First-principles data

InGa2Te3 [Cm, monoclinic], 2D form, layer count 2 by PET-OMat-S+D3(BJ) (machine-learned potential) → energy of cleavage 0.31 J/m²
Sn2PtSe6 [C2/m, monoclinic], 2D form, layer number N = 1 by r²SCAN+rVV10 → energy of cleavage 0.30 J/m²